Simulation summary

rhombohedral Y$_{3}$Ir$_{7}$Zn$_{2}$ intermetallic (R-3m, #166) by DFT (r2SCAN) → nearest neighbours (Ir–Zn) 2.56 Å, nearest neighbours (Ir–Ir) 2.61 Å, nearest neighbours (Y–Ir) 3.05 Å, nearest neighbours (Y–Zn) 3.10 Å